DFT results

phonons alone in PBEsol, at 300 K run on Sc2CuN (P4/nmm) finished: electron mean free path at 300 K = 10.5 nm